Within r²SCAN, orthorhombic Ti$_{5}$Ni$_{6}$Zn [Immm, orthorhombic] is found to have a N_3d(E$_{F}$) of Ti in states/(eV·Ti atom) of 1.13, a N_3d(E$_{F}$) of Ni in states/(eV·Ni atom) of 0.51 and a N_3d(E$_{F}$) of Zn in states/(eV·Zn atom) of 0.012.
monoclinic Y$_{6}$SbAs$_{3}$P$_{2}$ [C2/m, monoclinic] was studied in r²SCAN, where its N_4d(E$_{F}$) of Y in states/(eV·Y atom) equals 0.097, its N_5s(E$_{F}$) of Sb in states/(eV·Sb atom) equals 0.00, its N_5p(E$_{F}$) of Sb in states/(eV·Sb atom) equals 0.13, its N_4s(E$_{F}$) of As in states/(eV·As atom) equals 0.00, its N_4p(E$_{F}$) of As in states/(eV·As atom) equals 0.073 and its N_3p(E$_{F}$) of P in states/(eV·P atom) equals 0.057.
monoclinic ScPd$_{6}$Sn$_{2}$ [C2/m, monoclinic] was studied in r²SCAN, where its N_3d(E$_{F}$) of Sc in states/(eV·Sc atom) equals 0.43, its N_4d(E$_{F}$) of Pd in states/(eV·Pd atom) equals 0.21, its N_5s(E$_{F}$) of Sn in states/(eV·Sn atom) equals 0.056 and its N_5p(E$_{F}$) of Sn in states/(eV·Sn atom) equals 0.38.
orthorhombic BaAg$_{2}$Al$_{4}$ [Cmmm, orthorhombic] was studied in r²SCAN, where its N_5d(E$_{F}$) of Ba in states/(eV·Ba atom) equals 0.49, its N_4d(E$_{F}$) of Ag in states/(eV·Ag atom) equals 0.058 and its N_3p(E$_{F}$) of Al in states/(eV·Al atom) equals 0.32.
Ti4MoGa3 [I4/mmm] was studied in r²SCAN, where its N_3d(E$_{F}$) of Ti in states/(eV·Ti atom) equals 1.00, its N_4d(E$_{F}$) of Mo in states/(eV·Mo atom) equals 0.18, its N_4s(E$_{F}$) of Ga in states/(eV·Ga atom) equals 0.006 and its N_4p(E$_{F}$) of Ga in states/(eV·Ga atom) equals 0.099.
Within r²SCAN, tetragonal Mg$_{2}$Rh$_{5}$InB$_{2}$ [P4/mbm, tetragonal] is found to have a N_4d(E$_{F}$) of Rh in states/(eV·Rh atom) of 0.34, a N_5s(E$_{F}$) of In in states/(eV·In atom) of 0.015, a N_5p(E$_{F}$) of In in states/(eV·In atom) of 0.22 and a N_2p(E$_{F}$) of B in states/(eV·B atom) of 0.15.
Within r²SCAN, LaPd7O12 [Im-3] is found to have a N_5d(E$_{F}$) of La in states/(eV·La atom) of 0.034, a N_4f(E$_{F}$) of La in states/(eV·La atom) of 0.010, a N_4d(E$_{F}$) of Pd in states/(eV·Pd atom) of 0.59 and a N_2p(E$_{F}$) of O in states/(eV·O atom) of 0.26.
Within r²SCAN, tetragonal Ca$_{5}$Ga$_{2}$Sn [I4/mcm, tetragonal] is found to have a N_3d(E$_{F}$) of Ca in states/(eV·Ca atom) of 0.39, a N_4s(E$_{F}$) of Ga in states/(eV·Ga atom) of 0.007, a N_4p(E$_{F}$) of Ga in states/(eV·Ga atom) of 0.80, a N_5s(E$_{F}$) of Sn in states/(eV·Sn atom) of 0.008 and a N_5p(E$_{F}$) of Sn in states/(eV·Sn atom) of 0.24.
orthorhombic SrIn$_{2}$ [Imma, orthorhombic] was studied in r²SCAN, where its N_4d(E$_{F}$) of Sr in states/(eV·Sr atom) equals 0.26, its N_5s(E$_{F}$) of In in states/(eV·In atom) equals 0.054 and its N_5p(E$_{F}$) of In in states/(eV·In atom) equals 0.21.
Within r²SCAN, MgZn3Al [P21/m] is found to have a N_3d(E$_{F}$) of Zn in states/(eV·Zn atom) of 0.008 and a N_3p(E$_{F}$) of Al in states/(eV·Al atom) of 0.30.
orthorhombic Sm$_{2}$Rh$_{3}$Ge$_{5}$ [Ibam, orthorhombic] was studied in r²SCAN, where its N_5d(E$_{F}$) of Sm in states/(eV·Sm atom) equals 0.50, its N_4d(E$_{F}$) of Rh in states/(eV·Rh atom) equals 0.51, its N_4s(E$_{F}$) of Ge in states/(eV·Ge atom) equals 0.037 and its N_4p(E$_{F}$) of Ge in states/(eV·Ge atom) equals 0.27.
Ca12MgZn5 [Immm] was studied in r²SCAN, where its N_3d(E$_{F}$) of Ca in states/(eV·Ca atom) equals 0.86 and its N_3d(E$_{F}$) of Zn in states/(eV·Zn atom) equals 0.005.
Within r²SCAN, InSn4Bi [C2/m] is found to have a N_5s(E$_{F}$) of In in states/(eV·In atom) of 0.13, a N_5p(E$_{F}$) of In in states/(eV·In atom) of 0.24, a N_5s(E$_{F}$) of Sn in states/(eV·Sn atom) of 0.071, a N_5p(E$_{F}$) of Sn in states/(eV·Sn atom) of 0.42, a N_6s(E$_{F}$) of Bi in states/(eV·Bi atom) of 0.037 and a N_6p(E$_{F}$) of Bi in states/(eV·Bi atom) of 0.45.
Within r²SCAN, VMoRuPt [Pmmm] is found to have a N_3d(E$_{F}$) of V in states/(eV·V atom) of 1.04, a N_4d(E$_{F}$) of Mo in states/(eV·Mo atom) of 0.74, a N_4d(E$_{F}$) of Ru in states/(eV·Ru atom) of 0.60 and a N_5d(E$_{F}$) of Pt in states/(eV·Pt atom) of 0.21.
Within r²SCAN, tetragonal Ca$_{2}$Pd$_{4}$CuAs$_{3}$ [P-4m2, tetragonal] is found to have a N_3d(E$_{F}$) of Ca in states/(eV·Ca atom) of 0.31, a N_4d(E$_{F}$) of Pd in states/(eV·Pd atom) of 0.41, a N_3d(E$_{F}$) of Cu in states/(eV·Cu atom) of 0.13, a N_4s(E$_{F}$) of As in states/(eV·As atom) of 0.040 and a N_4p(E$_{F}$) of As in states/(eV·As atom) of 0.58.
tetragonal Sc$_{5}$Ga$_{2}$Si [I4/mcm, tetragonal] was studied in r²SCAN, where its N_3d(E$_{F}$) of Sc in states/(eV·Sc atom) equals 1.08, its N_4s(E$_{F}$) of Ga in states/(eV·Ga atom) equals 0.015, its N_4p(E$_{F}$) of Ga in states/(eV·Ga atom) equals 0.22 and its N_3p(E$_{F}$) of Si in states/(eV·Si atom) equals 0.061.